Computed values

- CaIrIn₄ in Pmma: the Boltzmann equation for a metal (r²SCAN, scaled by Ziman's formula, with PBEsol's spin-orbit correction) phonon-limited resistivity at 77 K from the Ziman formula (r2SCAN, including any spin-orbit correction) 4.66 micro-ohm cm